Calculated properties

Crystal  Space group  System  Functional  Remark  Result
pyrope garnet Mg3Al2Si3O12  -  electron trapped by its own lattice distortion  r2SCAN meta-GGA  no self-trapped carrier was found  energy gain of the trapped state over the delocalized state 0.00 eV
LaCmZr2O7  Imma  -  HSE06 hybrid DFT  -  calculated bandgap energy 4.66 eV
Y2O3  Ia-3  Ta migration by the interstitial mechanism, bixbyite, charge +5  r2SCAN meta-GGA  r2SCAN's barrier changed by -0.42 eV from the smaller supercell to the larger, so it may not be converged in the cell's size; In r2SCAN a form with the displaced host atom further from the guest, or the host further rearranged, lies up to 0.8 eV below the lowest compact form  energy barrier for three-dimensional migration 1.82 eV
GaAlNP  P3m1  uniaxial strain ε = +3% along [0001]  r2SCAN meta-GGA  -  wavenumber of the lowest-lying optical phonon at the Brillouin zone centre (negative if imaginary) 126.9 1/cm
MgSiP2  Pna21  interstitial H, in the growth that favours it most  r2SCAN with HSE06 band edges  -  formation energy for EF in the middle of the band gap 1.48 eV
Sc4TeS2  Cmcm  -  r2SCAN meta-GGA  -  magnetization M 0.00 μB per atom
Na2CuMnF8  C2/m  -  r2SCAN+U  -  magnetization M 0.00 μB per atom
InGaAl2Sb4  I-4  -  DFT (PBEsol)  without LO-TO splitting  top zone-centre optical mode 318 1/cm